Calculated properties

Sc$_3$Sb$_2$Te [P6$_3$/mmc] by DFT-r2SCAN → superconducting Tc (mu* = 0.10) 0.00 K, superconducting Tc (mu* = 0.16) 0.00 K